Computed values

GFN1-xTB (tight binding) predicts that Ga4AlP5 (gallium aluminum phosphide) (I-4, tetragonal) has a volume of the conventional unit cell of 445.3 Å³ and a number of formula units Z of 2. PET-OMat-S (machine-learned potential) gives Hg3PbTe4 (Pm-3m) a cell volume V (Z = 1) of 247.0 Å³. MACE-MPA-0 (machine-learned potential) gives Ruddlesden–Popper Sr3Ti2O7 (I4/mmm) a conventional cell volume (Z = 2) of 318.7 Å³ and a volume per atom of 13.28 Å³. DFT (r2SCAN) gives YIr intermetallic (P63/mmc, hexagonal) a unit cell volume of 90.40 Å³, a number of formula units Z of 2 and a volume per atom of 22.60 Å³. DFT (r2SCAN) gives CsTlO2 (cesium thallium oxide) (R-3m, rhombohedral) a unit cell volume (hexagonal axes, Z = 3) of 219.7 Å³ and a volume per atom of 18.31 Å³. AM05 predicts that lanthanum copper oxyselenide (P4/nmm, tetragonal) has a unit cell volume (8 atoms) of 140.9 Å³ and a volume per atom of 17.61 Å³. PET-OMat (a learned potential that was trained on PBE), at its own relaxed structure and not DFT's gives B1 silver chloride a unit-cell volume of 175.8 Å³, a number of formula units Z of 4 and a volume per atom of 21.98 Å³. PET-OMat-S (machine-learned potential) gives FeCo2Ni2 intermetallic (I4/mmm, tetragonal) a cell volume V of 110.1 Å³ and a number of formula units Z of 2. DFT (r2SCAN) gives Cu3AsSe3 (R3c, rhombohedral) a cell volume (hexagonal axes, Z = 6) of 812.1 Å³. DFT (r2SCAN) gives Hf2GeSiO8 (P2/m) a volume of the conventional unit cell of 125.9 Å³ and a number of formula units Z of 1. SevenNet-l3i5 (machine-learned potential) predicts that LaCu2O4 (I41/a) has a cell volume of 344.8 Å³ and a number of atoms in the cell of 28. DFT (r2SCAN) predicts that Hf4Re5Be3 intermetallic (P63/mmc, hexagonal) has a unit cell volume of 378.5 Å³ and a number of atoms in the cell of 24. DFT (r2SCAN) gives Co3Pt intermetallic (Pm-3m, cubic) a volume of the unit cell of 48.84 Å³ and a number of formula units Z of 1. DFT (r2SCAN) predicts that beta-aluminum arsenate has a cell volume of 286.7 Å³ and a number of atoms in the cell of 18. DFT (r2SCAN) predicts that RbKAgF6 (rubidium potassium silver fluoride) (Cm, monoclinic) has a volume of the unit cell of 283.3 Å³ and a number of formula units Z of 2. PET-OMAD-S+D3(BJ) (machine-learned potential) gives orthorhombic mercury(II) oxide a conventional cell volume (8 atoms) of 122.9 Å³. DFT-PBE gives InAlSb2 (F-43m) a unit cell volume of 2138 Å³, a number of atoms in the cell of 64 and a volume per atom of 33.40 Å³. SG4 predicts that Ag3PSe4 (P-43m, cubic) has a unit cell volume of 194.5 Å³, a number of atoms in the cell of 8 and a volume per atom of 24.31 Å³. DFT-PBEsol gives C54 titanium digermanide (Fddd, orthorhombic) a conventional cell volume of 372.0 Å³ and a number of formula units Z of 8. WC predicts that CaBi2O6 (calcium bismuth oxide) (P-31m, trigonal) has a unit-cell volume (9 atoms) of 135.1 Å³. r2SCAN+U gives MnNbF6 (Fm-3m) a conventional cell volume of 548.8 Å³ and a number of atoms in the cell of 32. DFT (r2SCAN) gives Mn3WO8 (P2) (remark: not the ground state) a cell volume of 121.9 Å³ and a number of formula units Z of 1. DFT (r2SCAN) predicts that Al3InO6 (C2/m) has a cell volume V of 392.2 Å³, a number of formula units Z of 4 and a volume per atom of 9.805 Å³. DFT (r2SCAN) predicts that Mn8Co3Pt5 intermetallic (Pm-3m, cubic) has a unit-cell volume of 222.1 Å³, a number of atoms in the cell of 16 and a volume per atom of 13.88 Å³. DFT (r2SCAN) predicts that Zr3Al4 (Immm) has a volume of the unit cell (14 atoms) of 264.5 Å³. DFT-PBEsol predicts that Ni4Bi3Sb (P-6m2) has a cell volume of 146.9 Å³, a number of formula units Z of 1 and a volume per atom of 18.36 Å³. PET-OMat-S (machine-learned potential) predicts that NaZnGe (sodium zinc germanide) (P4/nmm, tetragonal) has a volume of the unit cell of 126.8 Å³ and a number of atoms in the cell of 6. DFT (r2SCAN) predicts that Ca5AuSn4 intermetallic (P4/mmm, tetragonal) has a unit cell volume of 269.5 Å³, a number of atoms in the cell of 10 and a volume per atom of 26.95 Å³. DFT-PBEsol gives Na2TiCrS4 (P2/m) (remark: doubtful) a cell volume V (8 atoms) of 138.8 Å³. DFT (r2SCAN) predicts that CaCdAsH (R-3m, rhombohedral) has a conventional cell volume (hexagonal axes) of 481.9 Å³, a number of atoms in the cell of 24 and a volume per atom of 20.08 Å³. rigid-ion Morse (force field) gives CuAlO2 (R3m) a unit cell volume (hexagonal axes, Z = 3) of 112.2 Å³. DFT (r2SCAN) predicts that Hg3Tl intermetallic (Pm-3m, cubic) has a cell volume V of 109.2 Å³ and a number of atoms in the cell of 4.